First-principles data

r²SCAN gives Ge on Y's site in cubic Y2O3 (Ia-3) a metastable transition level above valence band (+1/0) of 3.43 eV and a metastable transition level above valence band (0/-1) of 2.41 eV.
r²SCAN predicts that the magnesium-fluorine pair (Mg$_{Zr}$–F$_{O}$) in monoclinic zirconia (P2$_{1}$/c, monoclinic) (remark: the host may rearrange around F_O–Mg_Zr(+1)) has a metastable transition level above valence band (+1/0) of 0.59 eV.
r²SCAN predicts that silicon-site arsenic (As$_{Si}$) in α-quartz silica (P3$_{2}$21, trigonal) has a metastable transition level above valence band (+1/0) of 3.43 eV and a metastable transition level above valence band (0/-1) of 3.50 eV.
r²SCAN predicts that the strontium-fluorine pair (Sr$_{La}$–F$_{O}$) in hexagonal lanthanum oxide has a metastable transition level above valence band (-1/-2) of 3.75 eV.
HSE06 predicts that interstitial N in monoclinic HfO2 (P21/c) (remark: N_i(-3) can rearrange into a lower defect; the host may rearrange around N_i(-3); N_i can rearrange into a lower defect) has a metastable transition level above valence band (-2/-3) of 3.04 eV and a metastable transition level below conduction band (-2/-3) of 2.65 eV.
HSE06 gives an oxygen divacancy (V$_{O}$–V$_{O}$) in zinc oxide (ZnO) a metastable transition level above valence band (+3/+2) of 0.40 eV, a metastable transition level below conduction band (+3/+2) of 2.14 eV, a metastable transition level above valence band (+2/+1) of 2.04 eV, a metastable transition level below conduction band (+2/+1) of 0.49 eV, a metastable transition level above valence band (+1/0) of 1.55 eV and a metastable transition level below conduction band (+1/0) of 0.98 eV.
HSE06 gives Nb on Ti's site next to a vacancy of O in rutile TiO2 (P42/mnm) (remark: sensitive to the host's soft mode; Nb_Ti–v_O(+3) may not be converged) a metastable transition level above valence band (+3/+2) of 3.17 eV and a metastable transition level below conduction band (+3/+2) of 0.22 eV.
HSE06 gives Ca on Al's site next to interstitial Cu in alpha-Al2O3 (R-3c) a metastable transition level above valence band (0/-1) of 7.84 eV and a metastable transition level below conduction band (0/-1) of 0.26 eV.